compound; symmetry; functional; DOS mass of holes mdh from G0W0 quasiparticle bands [m_0]
AcAlO3; Pm-3m; G0W0 from r2SCAN, with spin-orbit coupling where it matters, at 300 K; 2.68
HfO2; Pmn21; G0W0 from r2SCAN, with spin-orbit coupling where it matters, at 300 K; 4.47